Compound & Symmetry & Method & Result \\
\hline
4H-CdTe & P63mc & GGA-PBEsol & unit cell volume (Z = 4) 273.8 Å³ \\
BaSrNi$_3$ & P3m1 & r²SCAN+rVV10 & unit-cell volume 129.4 Å³; number of atoms in the cell 5 \\
SnReS$_4$ & P2/m & rev-vdW-DF2 & cell volume 120.6 Å³; number of atoms in the cell 6; volume per atom 20.11 Å³ \\
Nb$_4$Mo$_8$IrRh$_3$ & Cm & r²SCAN & cell volume 506.5 Å³; number of atoms in the cell 32 \\
YPd7Cu5 & Imm2 & r²SCAN & cell volume (26 atoms) 378.6 Å³ \\
Ag$_2$HgSiSeS$_3$ & Cm & r²SCAN+rVV10 & unit cell volume 362.2 Å³; number of atoms in the cell 16 \\
IrCoNi$_2$Si$_4$ & Pm & GGA-PBEsol & unit cell volume 98.94 Å³; number of atoms in the cell 8 \\
InGaO$_3$ & P6$_3$/mmc & GGA-PBE & unit-cell volume 119.7 Å³; number of formula units Z 2; volume per atom 11.97 Å³ \\
FeScRuO$_5$ & Cmc2$_1$ & r²SCAN+U & cell volume (Z = 4) 389.4 Å³; volume per atom 12.17 Å³ \\
Hf2Si3N5 & I4/mmm & r²SCAN & volume of the unit cell 204.5 Å³; number of atoms in the cell 20 \\
ZnRe2O8 & P-3m1 & rev-vdW-DF2 & volume of the conventional unit cell 178.9 Å³; number of formula units Z 1 \\
HfZr2PtS8 & P2/m & r²SCAN+D3(BJ) & unit cell volume 256.5 Å³; number of formula units Z 1 \\
Y$_4$C$_3$ & I$\bar{4}$3d & r²SCAN & cell volume (Z = 4) 488.6 Å³ \\
NbSi & P2$_1$3 & GGA-PBEsol & unit-cell volume (Z = 4) 125.9 Å³; volume per atom 15.73 Å³ \\
NaCaTi2VSiO10 & C2 & r²SCAN & volume of the conventional unit cell 382.1 Å³; number of atoms in the cell 32 \\
Y$_2$GeSe & R$\bar{3}$m & GGA-PBEsol & unit cell volume (hexagonal axes) 287.9 Å³; number of formula units Z 3 \\